DFT results

Crystal & Symmetry & Case & Method & Remark & Result \\
\hline
Bi2WO6 & Aea2, #41 & positive charge carriers (holes) & HSE06 with spin–orbit coupling & - & Seebeck coefficient at 900 K (doping 1e+18 per cm³) 833 μV/K; Seebeck coefficient at 900 K (doping 1e+19 per cm³) 635 μV/K; Seebeck coefficient at 900 K (doping 1e+20 per cm³) 437 μV/K; Seebeck coefficient at 900 K (doping 1e+21 per cm³) 239 μV/K \\
VO(PO4) & P4/n & holes & r2SCAN with spin–orbit coupling & The holes are so heavy that they may hop rather than move in bands, which the calculation assumes & Seebeck coefficient at 900 K (doping 1e+18 per cm³) 914 μV/K; Seebeck coefficient at 900 K (doping 1e+19 per cm³) 715 μV/K; Seebeck coefficient at 900 K (doping 1e+20 per cm³) 517 μV/K; Seebeck coefficient at 900 K (doping 1e+21 per cm³) 318 μV/K \\
Mg4CdS5 & I-4m2, #119 & CB electrons & HSE06 with spin–orbit coupling & - & Seebeck coefficient at 900 K (doping 1e+18 per cm³) -469 μV/K; Seebeck coefficient at 900 K (doping 1e+19 per cm³) -274 μV/K; Seebeck coefficient at 900 K (doping 1e+20 per cm³) -104 μV/K \\
příbramite (CuSbSe2) & - & CB electrons & r2SCAN with spin–orbit coupling & The undoped crystal's own electrons and holes change the coefficient by 10 μV/K or more up to 10¹⁸ per cm³ at 600 K and up to 10¹⁹ at 900 K, and the second set's often at heavier doping and lower temperature too. Those values hang on the gap, and on giving electrons and holes the same relaxation time. r2SCAN usually makes a gap too narrow & Seebeck coefficient at 900 K (doping 1e+18 per cm³) -312 μV/K; Seebeck coefficient at 900 K (doping 1e+19 per cm³) -432 μV/K; Seebeck coefficient at 900 K (doping 1e+20 per cm³) -335 μV/K; Seebeck coefficient at 900 K (doping 1e+21 per cm³) -147 μV/K \\
Ca2ZrO4 & Pbam, #55 & CB electrons & r2SCAN with spin–orbit coupling & - & Seebeck coefficient at 900 K (doping 1e+18 per cm³) -683 μV/K; Seebeck coefficient at 900 K (doping 1e+19 per cm³) -485 μV/K; Seebeck coefficient at 900 K (doping 1e+20 per cm³) -291 μV/K; Seebeck coefficient at 900 K (doping 1e+21 per cm³) -123 μV/K \\
Cd3Se2S & Cc & electrons & HSE06 with spin–orbit coupling & - & Seebeck coefficient at 900 K (doping 1e+18 per cm³) -382 μV/K; Seebeck coefficient at 900 K (doping 1e+19 per cm³) -196 μV/K; Seebeck coefficient at 900 K (doping 1e+20 per cm³) -67 μV/K \\
SO3 & P21/c, #14 & positive charge carriers (holes) & HSE06 with spin–orbit coupling & - & Seebeck coefficient at 900 K (doping 1e+18 per cm³) 832 μV/K; Seebeck coefficient at 900 K (doping 1e+19 per cm³) 633 μV/K; Seebeck coefficient at 900 K (doping 1e+20 per cm³) 435 μV/K; Seebeck coefficient at 900 K (doping 1e+21 per cm³) 240 μV/K \\
PtIn6Si2O9 & Fm-3m & electrons & HSE06 with spin–orbit coupling & - & Seebeck coefficient at 900 K (doping 1e+18 per cm³) -614 μV/K; Seebeck coefficient at 900 K (doping 1e+19 per cm³) -416 μV/K; Seebeck coefficient at 900 K (doping 1e+20 per cm³) -225 μV/K; Seebeck coefficient at 900 K (doping 1e+21 per cm³) -76 μV/K \\
AlF3 & Pm-3m, #221 & CB electrons & HSE06 with spin–orbit coupling & - & Seebeck coefficient at 900 K (doping 1e+18 per cm³) -561 μV/K; Seebeck coefficient at 900 K (doping 1e+19 per cm³) -364 μV/K; Seebeck coefficient at 900 K (doping 1e+20 per cm³) -178 μV/K \\
Rh3InPbS2 & R-3m & holes & r2SCAN with spin–orbit coupling & The undoped crystal's own electrons and holes change the coefficient by 10 μV/K or more up to 10²¹ per cm³ at 300 K, up to 10²¹ at 600 K and up to 10²¹ at 900 K, and the second set's often at heavier doping and lower temperature too. Those values, of which some even have their sign reversed, hang on the overlap, and on giving electrons and holes the same relaxation time. r2SCAN can close a real gap. HSE06 gives these bands no gap & Seebeck coefficient at 900 K (doping 1e+18 per cm³) -4 μV/K; Seebeck coefficient at 900 K (doping 1e+19 per cm³) -3 μV/K; Seebeck coefficient at 900 K (doping 1e+20 per cm³) -1 μV/K; Seebeck coefficient at 900 K (doping 1e+21 per cm³) 26 μV/K \\
alpha-WO3 & P4/ncc, #130 & CB electrons & r2SCAN with spin–orbit coupling & - & Seebeck coefficient at 900 K (doping 1e+18 per cm³) -612 μV/K; Seebeck coefficient at 900 K (doping 1e+19 per cm³) -415 μV/K; Seebeck coefficient at 900 K (doping 1e+20 per cm³) -217 μV/K; Seebeck coefficient at 900 K (doping 1e+21 per cm³) -49 μV/K \\
Bi2TeS2 & R3m, #160 & CB electrons & HSE06 with spin–orbit coupling & - & Seebeck coefficient at 900 K (doping 1e+18 per cm³) -112 μV/K; Seebeck coefficient at 900 K (doping 1e+19 per cm³) -193 μV/K; Seebeck coefficient at 900 K (doping 1e+20 per cm³) -129 μV/K \\
Cs4PbCl6 & R-3c, #167 & positive charge carriers (holes) & HSE06 with spin–orbit coupling & The holes are so heavy that they may hop rather than move in bands, which the calculation assumes & Seebeck coefficient at 900 K (doping 1e+18 per cm³) 760 μV/K; Seebeck coefficient at 900 K (doping 1e+19 per cm³) 562 μV/K; Seebeck coefficient at 900 K (doping 1e+20 per cm³) 362 μV/K; Seebeck coefficient at 900 K (doping 1e+21 per cm³) 150 μV/K \\
SnO2 & Pbcn, #60 & CB electrons & r2SCAN with spin–orbit coupling & - & Seebeck coefficient at 900 K (doping 1e+18 per cm³) -443 μV/K; Seebeck coefficient at 900 K (doping 1e+19 per cm³) -250 μV/K; Seebeck coefficient at 900 K (doping 1e+20 per cm³) -92 μV/K \\
CuSi2P3 & Imm2, #44 & CB electrons & r2SCAN with spin–orbit coupling & The undoped crystal's own electrons and holes change the coefficient by 10 μV/K or more up to 10²⁰ per cm³ at 300 K, up to 10²⁰ at 600 K and up to 10²⁰ at 900 K, and the second set's often at heavier doping and lower temperature too. Those values hang on the overlap, and on giving electrons and holes the same relaxation time. r2SCAN can close a real gap. HSE06 gives these bands a gap of 0.27 eV & Seebeck coefficient at 900 K (doping 1e+18 per cm³) -40 μV/K; Seebeck coefficient at 900 K (doping 1e+19 per cm³) -43 μV/K; Seebeck coefficient at 900 K (doping 1e+20 per cm³) -74 μV/K; Seebeck coefficient at 900 K (doping 1e+21 per cm³) -103 μV/K \\
C8H5N4NaO4 & P-1, #2 & positive charge carriers (holes) & HSE06 with spin–orbit coupling & The holes are so heavy that they may hop rather than move in bands, which the calculation assumes & Seebeck coefficient at 900 K (doping 1e+18 per cm³) 799 μV/K; Seebeck coefficient at 900 K (doping 1e+19 per cm³) 600 μV/K; Seebeck coefficient at 900 K (doping 1e+20 per cm³) 401 μV/K; Seebeck coefficient at 900 K (doping 1e+21 per cm³) 194 μV/K \\
InAlS2 & C2/c & electrons & r2SCAN with spin–orbit coupling & The undoped crystal's own electrons and holes change the coefficient by 10 μV/K or more up to 10¹⁸ per cm³ at 900 K, and the second set's often at heavier doping and lower temperature too. Those values hang on the gap, and on giving electrons and holes the same relaxation time. r2SCAN usually makes a gap too narrow. HSE06 gives these bands a gap of 0.92 eV & Seebeck coefficient at 900 K (doping 1e+18 per cm³) -253 μV/K; Seebeck coefficient at 900 K (doping 1e+19 per cm³) -284 μV/K; Seebeck coefficient at 900 K (doping 1e+20 per cm³) -128 μV/K \\
Cu2CdSiTeS3 & Cm, #8 & CB electrons & HSE06 with spin–orbit coupling & - & Seebeck coefficient at 900 K (doping 1e+18 per cm³) -465 μV/K; Seebeck coefficient at 900 K (doping 1e+19 per cm³) -274 μV/K; Seebeck coefficient at 900 K (doping 1e+20 per cm³) -132 μV/K \\
sulvanite-type Cu3TaS4 & - & CB electrons & HSE06 with spin–orbit coupling & - & Seebeck coefficient at 900 K (doping 1e+18 per cm³) -755 μV/K; Seebeck coefficient at 900 K (doping 1e+19 per cm³) -557 μV/K; Seebeck coefficient at 900 K (doping 1e+20 per cm³) -359 μV/K; Seebeck coefficient at 900 K (doping 1e+21 per cm³) -164 μV/K \\
Na2CaP2O7 & P-1 & electrons & r2SCAN with spin–orbit coupling & - & Seebeck coefficient at 900 K (doping 1e+18 per cm³) -556 μV/K; Seebeck coefficient at 900 K (doping 1e+19 per cm³) -359 μV/K; Seebeck coefficient at 900 K (doping 1e+20 per cm³) -173 μV/K \\
RuSi4P4 & P1, #1 & CB electrons & HSE06 with spin–orbit coupling & - & Seebeck coefficient at 900 K (doping 1e+18 per cm³) -696 μV/K; Seebeck coefficient at 900 K (doping 1e+19 per cm³) -498 μV/K; Seebeck coefficient at 900 K (doping 1e+20 per cm³) -307 μV/K; Seebeck coefficient at 900 K (doping 1e+21 per cm³) -148 μV/K \\
Ba4Zr3S10 & I4/mmm, #139 & positive charge carriers (holes) & HSE06 with spin–orbit coupling & - & Seebeck coefficient at 900 K (doping 1e+18 per cm³) 657 μV/K; Seebeck coefficient at 900 K (doping 1e+19 per cm³) 566 μV/K; Seebeck coefficient at 900 K (doping 1e+20 per cm³) 369 μV/K; Seebeck coefficient at 900 K (doping 1e+21 per cm³) 172 μV/K \\
Ba2SnSbAs & P21/m, #11 & positive charge carriers (holes) & r2SCAN with spin–orbit coupling & The undoped crystal's own electrons and holes change the coefficient by 10 μV/K or more up to 10¹⁹ per cm³ at 300 K, up to 10²⁰ at 600 K and up to 10²⁰ at 900 K, and the second set's often at heavier doping and lower temperature too. Those values, of which some even have their sign reversed, hang on the gap, and on giving electrons and holes the same relaxation time. r2SCAN usually makes a gap too narrow. HSE06 gives these bands a gap of 0.28 eV & Seebeck coefficient at 900 K (doping 1e+18 per cm³) -102 μV/K; Seebeck coefficient at 900 K (doping 1e+19 per cm³) -76 μV/K; Seebeck coefficient at 900 K (doping 1e+20 per cm³) 119 μV/K; Seebeck coefficient at 900 K (doping 1e+21 per cm³) 49 μV/K \\
LaYS2F2 & P4mm & electrons & r2SCAN with spin–orbit coupling & - & Seebeck coefficient at 900 K (doping 1e+18 per cm³) -550 μV/K; Seebeck coefficient at 900 K (doping 1e+19 per cm³) -353 μV/K; Seebeck coefficient at 900 K (doping 1e+20 per cm³) -168 μV/K \\